Calculated properties

Q: What does r²SCAN give for La3Ti2Ge4N11 in Pba2, no. 32?
A: The net moment per formula unit is 0.00 μB.

Task: estimate the DFT-LDA result for the Ta-Mo-Co-Cu compound TaMoCo5Cu in P4/mmm, no. 123.
Answer: magnetic moment 0.00 μB per formula unit